First-principles data

Q: What does r²SCAN with HSE06 band edges give for the point defect Sc_Y in hexagonal YScO3 (space group P63cm) (Wyckoff position 4b at (1/3, 2/3, 0.04))?
A: The number of singly occupied orbitals in the +2 charge state is 0.00, the number of singly occupied orbitals in the +1 charge state is 1 and the number of singly occupied orbitals in the 0 charge state is 0.00.

Task: estimate the r²SCAN with HSE06 band edges result for the point defect Mg_Bi in monoclinic Bi5O7(NO3) (space group P21/c) (crystallographic site 4e, x/a = 0.3, y/b = 0.56, z/c = 0.41) (remark: further charges may be stable).
Answer: number of singly occupied orbitals in the 0 charge state 1 and number of singly occupied orbitals in the -1 charge state 0.00

Q: What does r²SCAN with HSE06 band edges give for Si on As's site in Zn2As2O7 (space group C2/c) (site 8f at 0.24 0.02 0.54) (remark: further charges may be stable)?
A: The number of singly occupied orbitals in the 0 charge state is 1 and the number of singly occupied orbitals in the -1 charge state is 0.00.

Task: estimate the r²SCAN with HSE06 band edges result for the point defect O_N in rhombohedral Sr2O(CN2) (space group R-3m).
Answer: number of singly occupied orbitals in the +1 charge state 0.00, number of singly occupied orbitals in the -1 charge state 0.00 and number of singly occupied orbitals in the -2 charge state 1